Simulation summary

- Ti8CdCu3 in C2/m, no. 12: r2SCAN unit cell volume (Z = 2) 384.5 Å³
- ScZn2Ga in P4/mmm: r2SCAN volume of the unit cell 65.76 Å³, number of formula units Z 1, volume per atom 16.44 Å³
- Cu8Al in I4/mmm, no. 139: WC unit cell volume (18 atoms) 208.8 Å³
- Ba2Au6AgZn in C2/m, no. 12: PBEsol conventional cell volume 490.0 Å³, number of atoms in the cell 20
- Nb2NiRh3 in Cmmm, no. 65: r2SCAN volume of the conventional unit cell 173.3 Å³, number of atoms in the cell 12
- Ca3La2Ni7 in P-3m1, no. 164: r²SCAN+rVV10 volume of the unit cell (Z = 1) 267.8 Å³
- monoclinic FeAsO4 in P21/c: r2SCAN volume of the unit cell 301.0 Å³, number of atoms in the cell 24
- LiScNiPb in F-43m, no. 216: mBEEF volume of the unit cell 258.0 Å³, number of formula units Z 4, volume per atom 16.13 Å³